DFT (r2SCAN) gives CaLaPdZn [Amm2] a permittivity at 633 nm (ε1) of -6.0 and a permittivity at 633 nm (ε2) of 12.
r2SCAN+rVV10 predicts that TaOI2Br(100) surface [C2/m] has a surface energy of 0.2 J/m2.
r2SCAN + spin-orbit coupling gives electrons in β-PbO [Pbcm] a highest power factor over relaxation time (300 K) of 10 ×10¹⁰ W/(m K² s), a highest power factor over relaxation time (600 K) of 28 ×10¹⁰ W/(m K² s) and a highest power factor over relaxation time (900 K) of 46 ×10¹⁰ W/(m K² s).
DFT (r2SCAN) gives Sn(AsO4)F [Pnma] a hole mass (along b) of 1.9 m_e, a hole mass (along c) of 5.4 m_e and a hole mass (along a) of 13 m_e.
r2SCAN+U gives Sr3Ca3Mn5TiO18 [I-4] a net magnetic moment of 0.1 μB/atom.
DFT (r2SCAN) gives CaBiO(PO4) [P-1] (at 300 K) a frequency below which heat is carried in 100 nm grains (50%) of 50 cm-1 and a frequency below which heat is carried in 100 nm grains (90%) of 238 cm-1.
DFT (r2SCAN) gives Ta3O7F [Cmmm] (remark: has imaginary modes; without LO-TO splitting) a highest zone-center phonon frequency of 916 cm-1.
r2SCAN+rVV10 gives P3121 GaPO4(10-12) on P3121 GeO2(10-11) a shortest distance across of 1.77 Å.
DFT (PBEsol) predicts that a neutral Ru-on-Y antisite (12-fold site) in Y6RuGa2 [P31m] (27-atom cell) (remark: doubtful: the average over energy may be far from the value at the Fermi level itself, and can even change the other way) has a density of states within about 0.4 eV of the Fermi level of 0.991 states/eV per atom.
DFT (r2SCAN) predicts that SrMg2Al9 [R-3m] has a states at the Fermi level of 0.44 per eV per atom.
DFT (r2SCAN) predicts that Bi4Te3O4 [Amm2] (on the lattice of Bi4Se3O4) has a lowest optical phonon at the zone centre (negative if imaginary) of 15.12 cm⁻¹.
r2SCAN+rVV10 gives GaSe [C2/m] (at 300 K) a median speed (heat carriers along the best direction) of 1.6 km/s and a median lifetime (heat carriers along the best direction) of 27 ps.
r2SCAN+U predicts that Rb2CoAuO4 [Amm2] has a mean spins with what they induce (Co) of 2 μB.
hybrid DFT (HSE06) predicts that the (100) surface of monoclinic CuF2 [P21/c] (ending in F over Cu, from the bulk band edges) has a surface electron affinity of 4.3 eV.
DFT (r2SCAN) predicts that VCrP4 [Cm] has a volume of 13 Å³/atom.
DFT (LDA) gives BiSeBr [P21/m] (on the lattice of BiSeCl) a calculated band gap of 0.8 eV. Experiment gives unstrained BiSeBr (Pnma) an optical gap of 1.54 eV (light polarised E perpendicular to c).
DFT (r2SCAN) predicts that the (311) surface of fcc Pr [Fm-3m] has a work function of 2.9 eV. As measured, Pr (hexagonal, P63/mmc) has a work function of 2.7 eV (photoelectric).
r2SCAN with HSE06 band edges gives Cl incorporated on the S sublattice in AgPS [Pnma] a zero phonon line (hole capture at charge 0) of 0.70 eV, a relaxation energy (hole capture at charge 0) of 0.40 eV, a mean phonon energy (hole capture at charge 0) of 39 meV, a lower bound on the Huang Rhys factor (hole capture at charge 0) of 10.3 and a classical barrier to nonradiative capture (hole capture at charge 0) of 0.06 eV.
r2SCAN + spin-orbit coupling predicts that hole-type charge carriers in Ba2SrO3 [P-3m1] has a highest power factor over relaxation time (300 K) of 26 ×10¹⁰ W/(m K² s), a highest power factor over relaxation time (600 K) of 46 ×10¹⁰ W/(m K² s) and a highest power factor over relaxation time (900 K) of 54 ×10¹⁰ W/(m K² s).
DFT (r2SCAN) gives ZrCrSi [P4/nmm] a volume of 17 Å³/atom.
DFT (r2SCAN) gives Ba3(PSe4)(PO4) [P-1] an electrons per atom (filled shells, Ba 5p) of 6.0, a band centre from the valence band top (filled shells, Ba 5p) of -12.09 eV, an electrons per atom (filled shells, P 3p) of 1.6, a band centre from the valence band top (filled shells, P 3p) of -5.03 eV, an electrons per atom (filled shells, O 2p) of 5.1 and a band centre from the valence band top (filled shells, O 2p) of -3.64 eV.
DFT (r2SCAN) predicts that NdCoSb3 [Pbcm] has a volume of 24 Å³/atom.
PBEsol+D3(BJ) gives CH3Br [Cmc2_1] a lowest optical phonon at the zone centre (negative if imaginary) of 59.31 cm⁻¹.
r2SCAN+U predicts that Ba2CoPtO6 [P-3m1] has an elastic constant (C11) of 153 GPa, an elastic constant (C12) of 56.7 GPa, an elastic constant (C13) of 37.0 GPa, an elastic constant (C33) of 197 GPa, an elastic constant (C44) of -1.3 GPa and an elastic constant (C14) of 1.4 GPa.